{"formula": "Al3V4Y2C3", "sg": "C2/c", "xc": "DFT (r2SCAN)", "average Bader charge of Y [e]": 1.63, "average Bader charge of V [e]": 1.10, "average Bader charge of Al [e]": -0.70, "average Bader charge of C [e]": -1.86}
{"formula": "NH4NaNi3(P2O7)2·2H2O", "sg": "C2/c", "xc": "r2SCAN+U", "average Bader charge of Na [e]": 0.89, "average Bader charge of Ni [e]": 1.44, "average Bader charge of P [e]": 3.87, "average Bader charge of O [e]": -1.50, "average Bader charge of N [e]": -1.18, "average Bader charge of H [e]": 0.57}
{"formula": "Pb5CdTe6", "sg": "C2/m", "xc": "r2SCAN+rVV10", "average Bader charge of Pb [e]": 0.76, "average Bader charge of Cd [e]": 0.70, "average Bader charge of Te [e]": -0.75}
{"formula": "TlKRb2Cl4", "sg": "P2/m", "xc": "r2SCAN+rVV10", "average Bader charge of Rb [e]": 0.85, "average Bader charge of K [e]": 0.86, "average Bader charge of Tl [e]": 0.72, "average Bader charge of Cl [e]": -0.82}